Simulation summary

In5P3Sb2 (space group Imm2) ((001) biaxial strain, ε∥ = +4.5%, ε⊥ = 0) was studied in PET-MAD-S 1.6 (machine-learned potential), where its E_strained − E_unstrained equals 39.90 meV atom⁻¹ and its mean biaxial stress (tension positive) equals 4.466 GPa.

Within optB86b-vdW, Ge2STe (space group R3m) (-0.75% biaxial strain parallel to (0001)) is found to have an E_strained − E_unstrained of 0.864 meV atom⁻¹ and a mean biaxial stress (tension positive) of -0.762 GPa.

Within TPSS, LiScPtSn (space group F-43m) ((001) biaxial strain, ε∥ = +3%, ε⊥ = 0) is found to have an E_strained − E_unstrained of 20.27 meV atom⁻¹ and a mean biaxial stress (tension positive) of 6.204 GPa.

Within DFT-PBEsol, V2FeCo3 (space group C2) (+1.5% biaxial strain parallel to (001)) (remark: doubtful) is found to have an E_strained − E_unstrained of 6.422 meV atom⁻¹.